Computed values

orthorhombic intermetallic MnCo₅ in Cmmm, #65 was studied in DFT (r2SCAN), where its partial DOS of Mn 3d states at EF per eV and Mn atom equals 0.32 and its partial DOS of Co 3d states at EF per eV and Co atom equals 0.75.
Ag2CuBrCl2 in Cmc21 was studied in r²SCAN+rVV10, where its electron band mass equals 0.47 m0.
As on S's site in CdGa4As4S in R3m (in the growth that favours it most) was studied in r²SCAN with HSE06 band edges, where its defect formation energy at mid-gap equals 0.37 eV.
Within DFT (r2SCAN), SrAlSiN3 in P21 is found to have a mass density of 4.19 g/cm^3, a ΔE vs. competing phases of 5 meV per atom and an E_coh per atom of 5.53 eV per atom. Experiment gives SrAlSiN3 (orthorhombic, Cmc21) a density of 4.145 g/cm³ (calculated from X-ray cell).
Within DFT (r2SCAN), LaCu4Ga in F-43m is found to have a formation enthalpy of -0.20 eV per atom.
cubic radium indium tantalum oxide (Ra₂InTaO₆) in Fm3̄m, #225 was studied in DFT (r2SCAN), where its closest Ta–O contact distance equals 2.00 Å, its closest In–O contact distance equals 2.20 Å and its closest Ra–O contact distance equals 2.97 Å.
Within r²SCAN+U, triclinic Ca₂MgCr₂O₈·2H₂O in P1̄, #2 is found to have an average Bader charge of Ca of 1.65 e, an average Bader charge of Mg of 1.77 e, an average Bader charge of Cr of 2.10 e, an average Bader charge of O of -1.18 e and an average Bader charge of H of 0.65 e.
monoclinic intermetallic Pd₆ZnIn₃ in P2₁/m, #11 was studied in DFT (r2SCAN), where its partial DOS of Pd 4d states at EF per eV and Pd atom equals 0.24, its partial DOS of Zn 3d states at EF per eV and Zn atom equals 0.007, its partial DOS of In 5s states at EF per eV and In atom equals 0.071 and its partial DOS of In 5p states at EF per eV and In atom equals 0.34.
monoclinic intermetallic BaBi₂ in C2/m, #12 was studied in r²SCAN+rVV10, where its interband contribution to ε2 at 0.5 eV equals 36, its interband contribution to ε2 at 0.75 eV equals 27, its interband contribution to ε2 at 1 eV equals 24, its interband contribution to ε2 at 1.25 eV equals 17, its interband contribution to ε2 at 1.5 eV equals 14 and its interband contribution to ε2 at 2 eV equals 14.
BaSr2Sb2 in P-3m1 was studied in r²SCAN+rVV10 shifted to the HSE06 gap, where its RI at 589 nm (polarization ⊥ c) equals 3.43 and its index of refraction along c at a wavelength of 589 nm equals 3.35.
Conduction electrons in vacancy-ordered double perovskite Cl₆Cs₂Te was studied in r²SCAN with spin–orbit coupling, where its maximum power factor divided by relaxation time at 300 K equals 14 ×10¹⁰ W/(m K² s), its maximum power factor divided by relaxation time at 600 K equals 24 ×10¹⁰ W/(m K² s) and its maximum power factor divided by relaxation time at 900 K equals 24 ×10¹⁰ W/(m K² s).
Within r²SCAN with spin–orbit coupling, rhombohedral lead manganese tin oxide (PbMn₂SnO₆) in R3, #146 is found to have a spin magnetization of 0.76 T.
P-type carriers in monoclinic copper niobium oxide (CuNb₃O₈) in P2₁/c, #14 was studied in r²SCAN with spin–orbit coupling (remark: The undoped crystal's own electrons and holes change the coefficient by 10 μV/K or more up to 10¹⁹ per cm³ at 600 K and up to 10²⁰ at 900 K, and the second set's often at heavier doping and lower temperature too. Those values, of which some even have their sign reversed, hang on the gap, and on giving electrons and holes the same relaxation time. r2SCAN usually makes a gap too narrow. HSE06 gives these bands a gap of 1.76 eV; The holes are so heavy that they may hop rather than move in bands, which the calculation assumes), where its Seebeck coefficient at 900 K and a carrier concentration of 1e+18 cm⁻³ equals -175 uV/K, its Seebeck coefficient at 900 K and a carrier concentration of 1e+20 cm⁻³ equals 372 uV/K and its Seebeck coefficient at 900 K and a carrier concentration of 1e+21 cm⁻³ equals 224 uV/K.
Within DFT (r2SCAN), Pd5B2 on GaN(000-1) is found to have an interface energy per unit area of 1.06 J m⁻².
monoclinic yttrium gallium germanide (Y₂Ga₃Ge₂) in C2/m, #12 was studied in DFT (r2SCAN), where its zz component of the Y electric-field-gradient tensor in its principal axis system equals 1.68 ×10²¹ V/m², its EFG asymmetry (Y) equals 0.74, its zz component of the Ge electric-field-gradient tensor in its principal axis system equals 6.98 ×10²¹ V/m², its EFG asymmetry (Ge) equals 0.66, its abs(CQ) for Ge equals 33.1 MHz and its highest ν_NQR(Ge) equals 5.31 MHz.
monoclinic O₁₂P₄W in C2/c, #15 was studied in r²SCAN+U, where its conduction-band effective mass at 7° from the c axis equals 47 m0.